r2SCAN predicts that RhPtAl₂ in P4/mmm has a volume of the conventional unit cell of 55.22 Å³ and a number of atoms in the cell of 4.
r2SCANh predicts that tetragonal CsPb₂Br₅ in I4/mcm has a volume of the conventional unit cell (32 atoms) of 1129 Å³.